Simulation summary

We ran PET-OMat-S (machine-learned potential) on orthorhombic Al$_2$RuZr (space group Cmcm) (remark: without LO-TO splitting) and found that its top optical phonon is 366 cm⁻¹. When the WSe$_2$ (0001) [P6$_3$/mmc]/MgGeN$_2$ (010) [Pna2$_1$] heterointerface is calculated with r2SCAN+rVV10 with HSE06 band edges, the valence offset (film less substrate) is 1.29 eV and the conduction offset (film less substrate) is -1.46 eV.